Calculated properties

TaNbN (space group P31m) by r²SCAN -> unit-cell volume (Z = 3) 120.4 Å³, volume per atom 13.37 Å³
Mg2CaSb2 (space group P-3m1, trigonal) by PBE+D3(BJ) -> conventional cell volume 136.6 Å³, number of formula units Z 1, volume per atom 27.32 Å³